First-principles data

With r²SCAN, we obtain for ordered PtTe1.5Se0.5 (space group Pmc21) (remark: doubtful: it includes the strain energy of another functional's geometry) a mixing energy relative to PtTe2 and PtSe2 in the Pnma structure of -7.861 meV per atom.